Simulation summary

[r2SCAN meta-GGA] cubic NiSi64 in P-43m, #215, (111) surface, terminated by 16 Si, with 16 Si and Ni beneath, from the bulk band edges: surface electron affinity χ = 4.4 eV
[r2SCAN meta-GGA] monoclinic AgCrHfS4 in P2/m, #10: convex hull distance ΔE_hull = 28 meV atom⁻¹, atomization energy per atom = 4.68 eV per atom, density = 5.42 g/cc, formation energy with SOC = -1.169 eV per atom
[r2SCAN meta-GGA] tetragonal Mg6PdSn in P4/mmm, #123: PDOS(EF) of palladium 4d orbitals per eV per atom of Pd = 0.11, PDOS(EF) of tin 5s orbitals per eV per atom of Sn = 0.036, PDOS(EF) of tin 5p orbitals per eV per atom of Sn = 0.41
[HSE06 hybrid DFT] orthorhombic ScInTe3 in Cmc2_1, #36: calculated Eg (direct) = 1.39 eV